crystal, space group, method, formation energy [eV/atom]
CaCuCrS₃, "P2₁/m, monoclinic", r²SCAN, -1.28
Li₂HfAs₂, "P3̄m1, trigonal", r2SCAN+rVV10, -0.98
Ca₂NiTaO₆, "P2₁/m, monoclinic", r2SCAN+U, -2.78
RbNaTcO₄, "I4̄, tetragonal", r²SCAN, -1.75
Hf2VGe2, P4/mbm, mBEEF, -0.64
BaSr₂Al, "P4mm, tetragonal", r²SCAN, -0.08
NiAu₂Zn₄, "I4/mmm, tetragonal", r²SCAN, -0.17
K₃NaZn₂Sn₂, "Pm, monoclinic", r²SCAN, -0.23